DFT results

trigonal In2B3 (P-3m1) | r²SCAN | cell volume (Z = 16) 1235 Å³